orthorhombic Ga3 Mg1 Ni2 (space group Cmcm, #63) by DFT-r2SCAN -> wavelength (dip in reflectance) 400 nm, reflectance (dip in reflectance) 44 %
rock-salt SnP (space group Fm-3m) by DFT-r2SCAN -> wavelength (dip in reflectance) 510 nm, reflectance (dip in reflectance) 65 %
Y6Ir5Pd (space group Immm) by DFT-r2SCAN -> wavelength (dip in reflectance) 440 nm, reflectance (dip in reflectance) 33 %
rhombohedral Au2 Sc2 Zn15 (space group R-3m, #166) by DFT-r2SCAN -> wavelength (dip in reflectance) 600 nm, reflectance (dip in reflectance) 54 %
monoclinic P1 Se2 Te3 Y6 (space group C2/m, #12) by r2SCAN+rVV10 -> wavelength (dip in reflectance) 410 nm, reflectance (dip in reflectance) 19 %
hexagonal Ag1 B1 Pt3 (space group P-6m2, #187) by DFT-r2SCAN -> wavelength (dip in reflectance) 430 nm, reflectance (dip in reflectance) 47 %
trigonal Ag2 Al2 La1 Mg1 (space group P-3m1, #164) by DFT-r2SCAN -> wavelength (dip in reflectance) 630 nm, reflectance (dip in reflectance) 47 %
Mg4Ir (space group I4/m) by DFT-r2SCAN -> wavelength (dip in reflectance) 440 nm, reflectance (dip in reflectance) 49 %